Simulation summary

Formula & Space group & System & Theory & Mean surface energy of the equilibrium morphology [J m⁻²] & Percentage area of the main crystallographic form in the equilibrium habit [%] & Flatness of the Wulff polyhedron & Elongation of the Wulff polyhedron & Wadell sphericity of the Wulff polyhedron & Formation energy of a 5 nm nanoparticle [eV atom⁻¹] \\
\hline
Sr2NiTaO6 & I4/m & face: (0 0 1) & DFT-r2SCAN & 1.22 & 30 & 1.02 & 1 & 0.96 & -2.636 \\